Computed values

* tetragonal FeRh2Pt intermetallic [P4/mmm]: r2SCAN+SOC upper bound on (BH)_max 160 kJ/m³, spin contribution to the magnetization 0.90 T
* orthorhombic manganese tantalum selenide MnTa2Se5 [Cmcm]: r2SCAN+SOC upper bound on (BH)_max 8 kJ/m³, spin contribution to the magnetization 0.20 T
* Li2CrZrS4 [P2/m]: r2SCAN+SOC upper bound on (BH)_max 17 kJ/m³, spin contribution to the magnetization 0.30 T